DFT results

irarsite (IrAsS) (P2_13, cubic) | PBE0 | computed smallest direct gap 3.812 eV
HgCd3Se4 (P-43m, cubic), selenium-on-cadmium antisite (Se(Cd)) | r2SCAN+rVV10 with HSE06 band edges | transition level above valence band (+2/+1) 0.23 eV | transition level below conduction band (+2/+1) 0.84 eV | transition level above valence band (+1/0) 0.40 eV | transition level below conduction band (+1/0) 0.66 eV
Ti3Fe (Cmcm), neutral Fe interstitial, 24-atom cell, Fe-rich | hybrid DFT (HSE06) (remark: doubtful: it includes the strain energy of another functional's geometry) | formation energy 1.86 eV
NpPd2Si2(001) (I4/mmm, tetragonal), Np-terminated, with Si beneath | DFT (r2SCAN) | work function 2.59 eV
α-MnS | LAK | lattice constant a 5.246 Å; vs lab value: a = 5.224 Å (face-centred cubic)
hexagonal Gd2O3 (P-3m1, trigonal) | PBEsol, at the ground state's structure | estimated depth of Ce³⁺'s 5d level below the conduction band 0.49 eV
Sr4Bi6O19 (I23, cubic) | G₀W₀@r2SCAN | computed band gap by G0W0 2.05 eV
LaYRh2B2N2 (P4mm, tetragonal) | DFT (r2SCAN) | shear modulus 78.5 GPa | Young's modulus 206 GPa | Poisson ratio 0.32 | density 7.49 g/cm³ | hydrostatic bulk modulus 185 GPa | universal anisotropy index 0.31
calcite-type CoCO3 | DFT-PBEsol | bulk modulus 128 GPa; vs lab value: bulk modulus = 125 GPa
CaMg5S6 (C2/m, monoclinic) | DFT (r2SCAN) | gap slope with pressure 28.8 meV/GPa | computed gap slope with log volume -2.17 eV | computed least direct gap slope with log volume -2.87 eV | hydrostatic bulk modulus 75.4 GPa
In2GeSiO7 (Cm, monoclinic), scandium on the indium site (Sc(In)), on 1 of 6 sublattice sites | SevenNet-0 (machine-learned potential) | substitution energy -5.03 eV
Sc3BC3 (Cmcm) | DFT (r2SCAN) | formation energy -0.68 eV per atom
IrAl5 (I4/mcm) | DFT (r2SCAN) | volume 16.6 Å³ per atom
NaY(PO4)F (C2/m), holes | r2SCAN with spin–orbit coupling (remark: The holes are so heavy that they may hop rather than move in bands, which the calculation assumes) | Seebeck coefficient at 300 K (doping 1e+18 per cm³) 783 μV/K | Seebeck coefficient at 300 K (doping 1e+19 per cm³) 585 μV/K | Seebeck coefficient at 300 K (doping 1e+20 per cm³) 387 μV/K | Seebeck coefficient at 300 K (doping 1e+21 per cm³) 196 μV/K
AlAgMo2O8 (P-3m1, trigonal) | DFT-PBEsol (remark: without LO-TO splitting) | highest zone-center phonon 978 cm⁻¹
α-BeSO4, conduction-band electrons | HSE06 with spin–orbit coupling | Seebeck coefficient at 300 K (doping 1e+18 per cm³) -424 μV/K | Seebeck coefficient at 300 K (doping 1e+19 per cm³) -232 μV/K | Seebeck coefficient at 300 K (doping 1e+20 per cm³) -79 μV/K